Simulation summary

Task: estimate the r2SCAN+rVV10 shifted to the HSE06 gap result for C6H10AuCl [P41].
Answer: n(0) 1.77, high-frequency dielectric constant 3.14, refractive index n (λ = 589 nm) 1.81, birefringence in the long-wavelength limit 0.092, Δn(589 nm) 0.098 and Abbe coefficient 31

Task: estimate the r2SCAN+rVV10 shifted to the HSE06 gap result for triclinic (NH4)2Mo4O13.
Answer: n(0) 2.04, high-frequency dielectric constant 4.15, refractive index n (λ = 589 nm) 2.10, birefringence in the long-wavelength limit 0.043, Δn(589 nm) 0.046 and Abbe coefficient 24

Task: estimate the r2SCAN+U shifted to the HSE06 gap result for SrVO3 [P21/m].
Answer: n(0) 1.91, high-frequency dielectric constant 3.65, refractive index n (λ = 589 nm) 1.97, birefringence in the long-wavelength limit 0.200, Δn(589 nm) 0.237 and energy at which direct absorption first reaches 1 per micrometre 2.66 eV

Task: estimate the r2SCAN shifted to the HSE06 gap result for InGa7O12 [P-1].
Answer: n(0) 1.87, high-frequency dielectric constant 3.50, refractive index n (λ = 589 nm) 1.90, birefringence in the long-wavelength limit 0.031, Δn(589 nm) 0.028 and Abbe coefficient 39

Q: What does r2SCAN+rVV10 shifted to the HSE06 gap give for C13H11N3OS [P-1]?
A: The n(0) is 1.82, the high-frequency dielectric constant is 3.32, the refractive index n (λ = 589 nm) is 1.89, the birefringence in the long-wavelength limit is 0.279, the Δn(589 nm) is 0.341 and the Abbe coefficient is 16.

Q: What does r2SCAN+rVV10 shifted to the HSE06 gap give for NaAuBr4 [P21/c]?
A: The n(0) is 2.26, the high-frequency dielectric constant is 5.11, the refractive index n (λ = 589 nm) is 2.67, the birefringence in the long-wavelength limit is 0.372, the Δn(589 nm) is 0.559 and the energy at which direct absorption first reaches 1 per micrometre is 2.24 eV.

Task: estimate the r2SCAN shifted to the HSE06 gap result for RbNa6BiO6 [R-3m].
Answer: n(0) 1.80, high-frequency dielectric constant 3.22, refractive index n (λ = 589 nm) 1.87, birefringence in the long-wavelength limit 0.005, Δn(589 nm) 0.010 and energy at which direct absorption first reaches 1 per micrometre 3.12 eV